We ran HSE on tetragonal GaMoHf (P4/nmm) and found that its conventional cell volume is 104.3 Å³ and its number of atoms in the cell is 6. We ran r²SCAN on vacancy-ordered double perovskite rubidium hexachloroplatinate and found that its unit cell volume (Z = 4) is 992.3 Å³. When Sr3SiO (Pnma) is calculated with r2SCAN+rVV10, the unit cell volume (Z = 4) is 506.6 Å³ and the volume per atom is 25.33 Å³. We ran r2SCAN+rVV10 on triclinic Mn<sub>4</sub>HgS<sub>8</sub> (P-1) and found that its unit cell volume is 266.9 Å³ and its number of atoms in the cell is 13. When L12 PdCu3 (Pm-3m) is calculated with GGA-PBEsol, the cell volume V (Z = 1) is 48.83 Å³. When Nb2Cu (P4/mmm) is calculated with revPBE, the volume of the unit cell is 55.43 Å³ and the number of atoms in the cell is 3. When Hf3TiRh4Ge4 (Pm) is calculated with r²SCAN, the unit-cell volume is 192.6 Å³ and the number of formula units Z is 1. We ran r²SCAN on tetragonal HfBe<sub>2</sub>F<sub>8</sub> (I-4) and found that its unit-cell volume is 225.5 Å³ and its number of formula units Z is 2. When orthorhombic GeTiO<sub>3</sub> (Amm2) is calculated with r²SCAN, the conventional cell volume (10 atoms) is 121.8 Å³. When hexagonal Ru<sub>7</sub>Ni (P-6m2) is calculated with GFN1-xTB (tight binding), the unit cell volume (8 atoms) is 111.0 Å³ and the volume per atom is 13.87 Å³. When rhombohedral PaOF<sub>3</sub> (R-3c) is calculated with r²SCAN, the unit cell volume (hexagonal axes, 30 atoms) is 381.6 Å³ and the volume per atom is 12.72 Å³. When tetragonal Co<sub>2</sub>CaGe<sub>2</sub> (I4/mmm) is calculated with HSEsol, the unit cell volume (10 atoms) is 153.9 Å³ and the volume per atom is 15.39 Å³. When SbAl4PAs4 (Imm2) is calculated with PET-OMAD-S (machine-learned potential), the unit cell volume (20 atoms) is 481.9 Å³ and the volume per atom is 24.09 Å³. We ran r²SCAN on Y5Ir19P12 (P-62m) and found that its conventional cell volume (Z = 1) is 547.2 Å³. When monoclinic ordered Ga<sub>0.75</sub>Al<sub>0.25</sub>As (Pm) is calculated with PET-OMAD-S (machine-learned potential), the volume of the conventional unit cell (8 atoms) is 182.2 Å³. We ran r²SCAN on monoclinic Ag<sub>2</sub>Ba<sub>6</sub>As (P2<sub>1</sub>/c) and found that its cell volume (18 atoms) is 878.4 Å³ and its volume per atom is 48.80 Å³. We ran r²SCAN on rhombohedral Ga<sub>2</sub>GeS (R-3m) and found that its unit cell volume (hexagonal axes, 12 atoms) is 219.6 Å³ and its volume per atom is 18.30 Å³. We ran r2SCAN+U+rVV10 on triclinic VGaTl<sub>2</sub>Cl<sub>6</sub> (P-1) and found that its volume of the unit cell is 265.4 Å³, its number of formula units Z is 1 and its volume per atom is 26.54 Å³. We ran r²SCAN on monoclinic Pd<sub>10</sub>Mn (C2/m) and found that its volume of the conventional unit cell is 328.4 Å³, its number of formula units Z is 2 and its volume per atom is 14.93 Å³. We ran PBE+U on PbCrF5 (P21/c) and found that its conventional cell volume (28 atoms) is 468.2 Å³ and its volume per atom is 16.72 Å³. When monoclinic ZrHfS<sub>2</sub>Se<sub>2</sub> (Cm) is calculated with PBE+D3(BJ), the unit cell volume is 275.7 Å³ and the number of formula units Z is 2. When tetragonal Ta<sub>2</sub>ZrVGe<sub>2</sub> (I4mm) is calculated with HSE12s, the cell volume is 208.8 Å³ and the number of formula units Z is 2. When tetragonal TiAl<sub>2</sub>CaO<sub>6</sub> (I-42m) is calculated with GGA-PBE, the cell volume (Z = 2) is 194.8 Å³. When monoclinic zinc uranate (ZnUO<sub>4</sub>) (P2<sub>1</sub>/c) is calculated with r²SCAN, the volume of the unit cell (12 atoms) is 157.7 Å³.